crystal, space group, theory, result
RaGa2H6 (radium gallium hydride), "R3m, rhombohedral", r2SCAN, unit cell volume (hexagonal axes) 477.8 Å³; number of formula units Z 3
KLi3Ca4Cl12 (potassium lithium calcium chloride), "Im-3, cubic", r2SCAN+rVV10, unit cell volume 997.2 Å³; number of atoms in the cell 40
intermetallic BaSr3Pd2Au, "R3m, rhombohedral", PBEsol, "unit cell volume (hexagonal axes, Z = 3) 629.4 Å³"
ZrTaSi2 (zirconium tantalum silicide), "Pmm2, orthorhombic", PBE, unit cell volume 67.82 Å³; number of atoms in the cell 4